NiAu2GaO6 (space group C2/c)
functional: r²SCAN+U
average spin moment m_s per Ni site including the moments it induces: 1 μB

CsOsWO6 (space group Imma)
functional: DFT-r2SCAN
average spin moment m_s per Os site including the moments it induces: 2.6 μB

Fr2TlMo3F12 (space group R-3m)
functional: r²SCAN+U
average spin moment m_s per Mo site including the moments it induces: 3 μB

NiCo2O6 (space group C2/m)
functional: r²SCAN+U+rVV10
average spin moment m_s per Co site including the moments it induces: 1 μB

β′-LiNiPO4
functional: r²SCAN+U
average spin moment m_s per Ni site including the moments it induces: 2 μB

α-MnSO4
functional: r²SCAN+U
average spin moment m_s per Mn site including the moments it induces: 5 μB

RbCrSn2Cl8 (space group P-1)
functional: r²SCAN+U+rVV10
average spin moment m_s per Cr site including the moments it induces: 3 μB

ErCrO3 (space group Pnma)
functional: r²SCAN+U
average spin moment m_s per Cr site including the moments it induces: 3 μB

E-Mg3Cr2Al18
functional: DFT-r2SCAN
average spin moment m_s per Cr site including the moments it induces: 1.44 μB

NiFeV4O12 (space group C2)
functional: r²SCAN+U
average spin moment m_s per Ni site including the moments it induces: 2 μB
average spin moment m_s per Fe site including the moments it induces: 4 μB

La3CoTe (space group P6_3/m)
functional: DFT-r2SCAN
average spin moment m_s per Co site including the moments it induces: 2.77 μB

Sr2MnS2F2 (space group P-4m2)
functional: DFT-r2SCAN
average spin moment m_s per Mn site including the moments it induces: 4.84 μB